{"compound": "post-perovskite IrCaO3", "system": "(130) surface", "method": "RPBE", "adsorption energy of whole N2 in RPBE [eV]": -0.69}